Simulation summary

At the r2SCAN level, RbKGaF5 (Pmmm) shows a frequency of the lowest Γ-point optical mode (negative values denote imaginary frequencies) of 65.21 cm-1, an ε_∞ (isotropic average) of 1.906 and an orientationally averaged refractive index in the long-wavelength limit of 1.381.

According to r2SCAN, Y3Ir2Zn9 (Immm) has a mean Y Bader volume of 15.5 Å3, a mean Ir Bader volume of 23.2 Å3 and a mean Zn Bader volume of 16.4 Å3.

At the r2SCAN level, In2Ga4PSb5 (P3m1) shows a V/N of 29.5 Å³ per atom.

According to r2SCAN, YZr2In (Cmcm) has a number of electrons per f.u. not assigned to any atom of 0.15.

According to HSE06+D3(BJ), CH3SiNO (Pnma) (at 2 GPa) has a frequency of the lowest Γ-point optical mode (negative values denote imaginary frequencies) of 64.40 cm-1.

At the r2SCAN level, Mg4NiGa3 (Pmm2) shows a reflectance (λ = 450 nm) of 68 %, a reflectance (λ = 550 nm) of 63 %, a reflectance (λ = 633 nm) of 67 % and a reflectance (λ = 650 nm) of 68 %.

According to PBEsol, MgHgZn2Te4 (Amm2) (-1% biaxial strain in the (010) plane) has a strain energy per atom of 1.621 meV/atom and an average of the two in-plane principal stresses (tension taken as positive) of -0.791 GPa.

At the r2SCAN+rVV10 level, Cd3BeTe4 (I-42m) (at 300 K) shows a Λ_median of heat-carrying phonons of 110 nm, a median phonon group velocity (heat-carrying modes) of 1.6 km s⁻¹ and a median relaxation time of heat-carrying phonons of 60 ps.